Simulation summary

When ZrAu4Zn3 in P4/mmm is calculated with N12, the near-Fermi-level density of states (DOS, window half-width ≈ 0.2 eV) is 0.495 states/eV per atom. When the (11-20) surface of BaInTeO6 in P312 (10.9 Å film) is calculated with r²SCAN, the near-Fermi-level density of states (DOS, window half-width ≈ 0.2 eV) is 1.159 states/eV per atom. When W3Mo2N5 in Cm, #8 (biaxially strained by -0.5% in the (001) plane) is calculated with r²SCAN, the near-Fermi-level density of states (DOS, window half-width ≈ 0.2 eV) is 0.512 states/eV per atom, the strain energy Es is 1.122 meV per atom and the half-trace of the in-plane stress tensor (compression negative) is -3.336 GPa. When SrCaAuAl in Amm2, #38 is calculated with r2SCAN+SOC, the near-Fermi-level density of states (DOS, window half-width ≈ 0.2 eV) is 0.766 states/eV per atom and the average band velocity magnitude at EF is 4.170 10⁵ m/s. When Zr2NiSn in P2_1/m, #11 is calculated with BLYP, the near-Fermi-level density of states (DOS, window half-width ≈ 0.2 eV) is 1.026 states/eV per atom. We ran vdW-DF2 on BePb3S4 in P-43m, #215 and found that its near-Fermi-level density of states (DOS, window half-width ≈ 0.2 eV) is 0.106 states/eV per atom. When Cd2LaRh in Cmcm, #63 is calculated with LDA (VWN), the near-Fermi-level density of states (DOS, window half-width ≈ 0.2 eV) is 0.546 states/eV per atom. When Hf2OF5 in Immm, #71 is calculated with SCAN+rVV10, the near-Fermi-level density of states (DOS, window half-width ≈ 0.2 eV) is 0.359 states/eV per atom. When MgScSi2 in P4/mmm, #123 (cell parameters taken from MgScGe2) is calculated with r2SCAN+D3(BJ)-ATM, the near-Fermi-level density of states (DOS, window half-width ≈ 0.2 eV) is 0.472 states/eV per atom. We ran HSE on the (101) surface of Y3Ru2In in P4/mmm, #123 (9.8 Å thin film) and found that its near-Fermi-level density of states (DOS, window half-width ≈ 0.2 eV) is 0.402 states/eV per atom. When ZrSc2Pt3Zn3 in Amm2 is calculated with GGA-PBEsol, the near-Fermi-level density of states (DOS, window half-width ≈ 0.2 eV) is 0.736 states/eV per atom. We ran MS-PBEl on Co2PdGeSi2 in P4/mmm (at 12 GPa) and found that its near-Fermi-level density of states (DOS, window half-width ≈ 0.2 eV) is 0.360 states/eV per atom, its spin polarization near EF is -11.19 % and its maximum site-projected spin moment is 0.695 μB.